compound, space group, case, functional, calculated band-gap energy [eV], observed
Gd2CuO4, I4/mmm, -1.6% uniaxial strain along [100], HSE06 hybrid DFT, 0.0, unstrained Gd2CuO4 (I4/mmm): optical gap 1.36 eV